Simulation summary

| Compound | Space group | Functional | Result |
|---|---|---|---|
| BiIn2S4 | Imma | HSE06+SOC | undoped electrical conductivity over relaxation time along the a axis at room temperature 150 ×10¹⁸ per Ω m s; undoped electrical conductivity over relaxation time along the a axis at 600 K 150 ×10¹⁸ per Ω m s; undoped electrical conductivity over relaxation time along the a axis at 900 K 150 ×10¹⁸ per Ω m s; intrinsic electrical conductivity in the b direction divided by the relaxation time at room temperature 270 ×10¹⁸ per Ω m s; intrinsic electrical conductivity in the b direction divided by the relaxation time at 600 K 270 ×10¹⁸ per Ω m s; intrinsic electrical conductivity in the b direction divided by the relaxation time at 900 K 260 ×10¹⁸ per Ω m s |
| C<sub>8</sub>H<sub>8</sub>Cl<sub>2</sub>CoN<sub>4</sub> | I4<sub>1</sub>22 | r2SCAN+rVV10 | magnitude of e²qQ/h at the N site 3.48 MHz; max. NQR freq. (N) 2.81 MHz; electric field gradient V<sub>zz</sub> at Cl 6.84 ×10²¹ V/m²; EFG asymmetry parameter η at the Cl site 0.31; magnitude of e²qQ/h at the Cl site 13.5 MHz; max. NQR freq. (Cl) 6.87 MHz |